DFT results

[DFT-HSE06] KErS₂ (R-3m, rhombohedral), holes: maximum S²σ/τ at 300 K = 12 ×10¹⁰ W/(m K² s), maximum S²σ/τ at 600 K = 26 ×10¹⁰ W/(m K² s), maximum S²σ/τ at 900 K = 42 ×10¹⁰ W/(m K² s)